At the PBEsol+SOC level, AuNi₂Ge₄ (R3̄m) shows a plasma energy (a) of 6.3 eV and a plasma energy (c) of 4.1 eV.
According to DFT (r2SCAN), Ru₃Mo (P6̄m2) has a plasma energy (a) of 7.4 eV and a plasma energy (c) of 6.5 eV.
At the PBEsol+SOC level, B19 IrMo (Pmma) shows a plasma energy (a) of 6.3 eV, a plasma energy (b) of 6.8 eV and a plasma energy (c) of 6.1 eV.
At the DFT (r2SCAN) level, Au₂Ba (P6/mmm) shows a plasma energy of 4.2 eV, a root mean square Fermi speed of 0.84 ×10⁶ m/s, a coupling weighted logarithmic mean phonon energy of 6.0 meV, a coupling weighted root mean square phonon energy of 7.2 meV, a lambda times mean square phonon energy of 15 meV² and a phonon energy below which half of lambda lies of 5.4 meV.
At the DFT (r2SCAN) level, Ga₄CuRhSc₂ (Amm2) shows a plasma energy of 3.9 eV, a root mean square Fermi speed of 0.49 ×10⁶ m/s, a states of both spins at Fermi level of 0.38 per eV per atom, an electron phonon coupling lambda of 0.35, a transport electron phonon coupling of 0.38 and a phonon energy below which half of the transport coupling lies of 16 meV.
At the DFT (r2SCAN) level, Ni₂YP₂ (I4/mmm) shows a plasma energy of 4.2 eV, a root mean square Fermi speed of 0.54 ×10⁶ m/s, a states of both spins at Fermi level of 0.32 per eV per atom, an electron phonon coupling lambda of 0.28, a transport electron phonon coupling of 0.31 and a phonon energy below which half of the transport coupling lies of 19 meV.
At the DFT (r2SCAN) level, PtBaGe (P2₁3) shows a plasma energy of 2.4 eV, a root mean square Fermi speed of 0.54 ×10⁶ m/s, a coupling weighted logarithmic mean phonon energy of 11 meV, a coupling weighted root mean square phonon energy of 15 meV, a lambda times mean square phonon energy of 42 meV² and a phonon energy below which half of lambda lies of 12 meV.